TeSe<sub>2</sub> (R-3m); r2SCAN+rVV10; highest mode slope 4.5 cm-1/GPa; highest mode Gruneisen parameter 0.42; least Gruneisen parameter of modes from 50 cm-1 0.1; bulk modulus 21 GPa
Mo<sub>2</sub>Sb<sub>2</sub>O<sub>11</sub> (R-3m); r2SCAN+rVV10 (remark: has imaginary modes; without LO-TO splitting); top optical phonon 1030 cm-1
BaPd<sub>2</sub>Ag<sub>4</sub> (I4/mmm), neutral point defect V<sub>Ag</sub>, vs. pure elements, 28 atoms/cell; DFT-HSE06 (remark: doubtful: it includes the strain energy of another functional's geometry); defect formation energy 0.21 eV
YCo<sub>2</sub>Si<sub>2</sub> (I4/mmm), neutral point defect V<sub>Y</sub>, vs. pure elements, 25 atoms/cell; DFT (LDA) (remark: doubtful: it includes the strain energy of another functional's geometry); defect formation energy 5.03 eV
Rh<sub>3</sub>Bi<sub>2</sub>As (Cmc2<sub>1</sub>); DFT-HSE06; computed band gap 0.00 eV
V<sub>6</sub>W<sub>5</sub>Ru (Immm); DFT-r2SCAN; electrons per atom (filled shells, V 3d) 3.9; band centre from the Fermi level (filled shells, V 3d) -1.85 eV; electrons per atom (filled shells, W 5d) 5.1; band centre from the Fermi level (filled shells, W 5d) -2.33 eV; electrons per atom (filled shells, Ru 4d) 7.2; band centre from the Fermi level (filled shells, Ru 4d) -3.01 eV
CuSeO<sub>4</sub> (C222<sub>1</sub>); DFT-r2SCAN; electron density of states mass 8.2 m_e; effective density of conduction states at 300 K 5.9e+20 per cm³; distance to the next conduction band of its spin 0.00 eV; distance to the conduction bottom of the other spin 1.83 eV; hole mass 4.2 m_e; hole density of states mass 3.2 m_e
LaRhSb (I4<sub>1</sub>md); r2SCAN+rVV10; interband ε2 (3 eV) 9.4; interband ε2 (5 eV) 8.0